Within HSE06 hybrid DFT, Cd₆PdO₈ in Fm3̄m is found to have a theoretical minimum vertical gap between the valence and conduction bands of 1.51 eV, a density of 7.49 g/cm3 and an energy above the convex hull of competing phases of -16 meV/atom.
Within HSE06 hybrid DFT, LuAsO₄ in I4₁/amd is found to have a theoretical minimum vertical gap between the valence and conduction bands of 5.95 eV.
Bi2NpO6Cl in P-3 (no spin) was studied in r2SCAN+rVV10, where its theoretical minimum vertical gap between the valence and conduction bands equals 1.14 eV.
RuPo₂ in Pa3̄ was studied in HSE06 hybrid DFT, where its theoretical minimum vertical gap between the valence and conduction bands equals 0.84 eV.
C₂H₁₂B₁₀ in C2/m was studied in HSE06 hybrid DFT, where its theoretical minimum vertical gap between the valence and conduction bands equals 7.58 eV.
Within r2SCAN+U, Mn₂O(AsO₄) in C2/c is found to have a theoretical minimum vertical gap between the valence and conduction bands of 0.86 eV.
Be₃Sb₂ in P4₂/nmc was studied in HSE06 hybrid DFT, where its theoretical minimum vertical gap between the valence and conduction bands equals 0.57 eV.
KSn(OH)3 in R3 was studied in r2SCAN+rVV10, where its theoretical minimum vertical gap between the valence and conduction bands equals 3.85 eV.
ZnAl₃TiN₅ in R3m was studied in HSE06 hybrid DFT, where its theoretical minimum vertical gap between the valence and conduction bands equals 2.62 eV and its density equals 4.30 g/cm3.
KBa₂BrO₆ in Fm3̄m was studied in HSE06 hybrid DFT, where its theoretical minimum vertical gap between the valence and conduction bands equals 3.56 eV.
Within r2SCANh, sulvanite-type Cu₃NbTe₄ is found to have a theoretical minimum vertical gap between the valence and conduction bands of 2.09 eV and a density of 6.18 g/cm3.
TlAgS in C2/m was studied in HSE06 hybrid DFT, where its theoretical minimum vertical gap between the valence and conduction bands equals 1.46 eV.
Li₄BN₂(N₃) in C2/m was studied in HSE06 hybrid DFT, where its theoretical minimum vertical gap between the valence and conduction bands equals 4.12 eV and its density equals 1.68 g/cm3.
Within rev-vdW-DF2, MoTe₃SeI in P1̄ is found to have a theoretical minimum vertical gap between the valence and conduction bands of 0.78 eV.
BaTm₂S₄ in Pnma was studied in HSE06 hybrid DFT (remark: 4f levels left out), where its theoretical minimum vertical gap between the valence and conduction bands equals 2.62 eV.
When GaAs0.5P0.5 (alloy, F-43m) is measured, the smallest direct gap is 2.04 eV (polycrystal, 1e+17 carriers per cm³, 300 K, electroreflectance). CuAu-ordered GaAs₀.₅P₀.₅ was studied in HSE06 hybrid DFT, where its theoretical minimum vertical gap between the valence and conduction bands equals 2.00 eV.